First-principles data

Holes in LaZn2PN4 [I-42m] was studied in HSE06 + SOC, where its Seebeck coefficient at 900 K (doping 1e+18 per cm³) equals 778 μV/K, its Seebeck coefficient at 900 K (doping 1e+19 per cm³) equals 580 μV/K, its Seebeck coefficient at 900 K (doping 1e+20 per cm³) equals 385 μV/K and its Seebeck coefficient at 900 K (doping 1e+21 per cm³) equals 205 μV/K.
Within r²SCAN, Ni2CuZn9 [P-1] is found to have a quadrupole coupling size (Cu) of 8.88 MHz and a highest NQR line (Cu) of 4.51 MHz.